Calculated properties

HSE06 run on SiSn (Fmmm), neutral Si vacancy, 32-atom cell finished: mean density of states in a window of roughly ±0.4 eV centred on EF = 0.133 states/eV per atom
PBEsol run on Sn3Si5C6Ge2 (P1), N-for-C substitution (site 4 of 6), substituted fraction x = 1/12 finished: mean density of states in a window of roughly ±0.4 eV centred on EF = 0.172 states/eV per atom